{"formula": "CrVO4-type ferric vanadate", "xc": "r2SCAN+U", "unit cell volume (24 atoms) [Å³]": 286.6, "volume per atom [Å³]": 11.94}
{"formula": "CoSnH3", "sg": "Cmcm, no. 63", "xc": "PBE+D3(BJ)", "volume of the unit cell [Å³]": 199.8, "number of formula units Z": 4}
{"formula": "Mg3SSeTe", "sg": "Imm2, no. 44", "xc": "MACE-MPA-0 (machine-learned potential)", "cell volume V (12 atoms) [Å³]": 336.6}
{"formula": "Ge2PN3", "sg": "P2_1, no. 4", "xc": "optB88-vdW", "remark": "doubtful: it relaxed to a cell whose proportions differ from the given one's by over 8%", "unit cell volume (12 atoms) [Å³]": 150.4}
{"formula": "LuTaRu4Sn2", "sg": "P4/mmm, no. 123", "xc": "r2SCAN", "unit-cell volume [Å³]": 131.8, "number of atoms in the cell": 8}
{"formula": "hafnium disulfide", "sg": "Pbcn, no. 60", "xc": "MS-B86bl", "volume of the unit cell [Å³]": 266.9, "number of atoms in the cell": 12, "volume per atom [Å³]": 22.24}
{"formula": "Ni2TiSn", "sg": "Fm-3m, no. 225", "xc": "rev-vdW-DF2", "conventional cell volume [Å³]": 225.1, "number of atoms in the cell": 16, "volume per atom [Å³]": 14.07}
{"formula": "Ti2TeSe", "sg": "P-6m2, no. 187", "xc": "PBEsol", "volume of the unit cell [Å³]": 73.33, "number of formula units Z": 1, "volume per atom [Å³]": 18.33}
{"formula": "Cs2Tl2NiPdSe4", "sg": "Pmm2", "xc": "PET-OMat-S (machine-learned potential)", "volume of the conventional unit cell (Z = 1) [Å³]": 313.1, "volume per atom [Å³]": 31.31}
{"formula": "Ni5Sb", "sg": "C2/m, no. 12", "xc": "r2SCAN", "unit cell volume (Z = 2) [Å³]": 142.4}
{"formula": "Ba5Bi2O2", "sg": "P4/mmm, no. 123", "xc": "r2SCAN", "conventional cell volume [Å³]": 310.5, "number of atoms in the cell": 9}
{"formula": "Zn4STe3", "sg": "P-43m, no. 215", "xc": "PBEsol", "volume of the unit cell [Å³]": 204.4, "number of formula units Z": 1}
{"formula": "Zr2NbC3", "sg": "Pnma, no. 62", "xc": "r2SCAN", "unit cell volume (24 atoms) [Å³]": 297.4, "volume per atom [Å³]": 12.39}
{"formula": "Cu3PtCd8", "sg": "Pm-3m, no. 221", "xc": "HSE06", "unit cell volume (Z = 1) [Å³]": 253.0, "volume per atom [Å³]": 21.08}
{"formula": "WNi2B2", "sg": "C2/m, no. 12", "xc": "PBEsol", "volume of the unit cell [Å³]": 189.4, "number of formula units Z": 4}
{"formula": "AgCuGa", "sg": "Cc, no. 9", "xc": "r2SCAN", "volume of the unit cell [Å³]": 176.6, "number of atoms in the cell": 12}
{"formula": "Sc3Hf2TiIr6", "sg": "Cmmm, no. 65", "xc": "HSE06", "conventional cell volume [Å³]": 399.2, "number of atoms in the cell": 24, "volume per atom [Å³]": 16.63}
{"formula": "NbTi2Si6", "sg": "C222, no. 21", "xc": "MACE-MPA-0 (machine-learned potential)", "volume of the unit cell (Z = 2) [Å³]": 256.8}
{"formula": "rubidium hexachlorotellurate", "sg": "I4/m, no. 87", "xc": "PET-MAD-S 1.6+D3(BJ) (machine-learned potential)", "unit-cell volume (Z = 2) [Å³]": 526.4, "volume per atom [Å³]": 29.24}
{"formula": "CuHg3Al8", "sg": "Pm-3m, no. 221", "xc": "PET-OMat-S (machine-learned potential)", "unit cell volume [Å³]": 234.3, "number of atoms in the cell": 12, "volume per atom [Å³]": 19.52}
{"formula": "MgHgTe2", "sg": "Pmn21", "xc": "r2SCAN", "unit cell volume [Å³]": 277.2, "number of atoms in the cell": 8}
{"formula": "ω-molybdenum", "xc": "vdW-DF3-opt1", "cell volume [Å³]": 47.37, "number of atoms in the cell": 3}
{"formula": "half-Heusler MnRhSb", "xc": "r2SCAN", "volume of the unit cell (12 atoms) [Å³]": 227.1}
{"formula": "Sr7LaTa4Nb2V2O24", "sg": "C2, no. 5", "xc": "r2SCAN", "cell volume (80 atoms) [Å³]": 1033}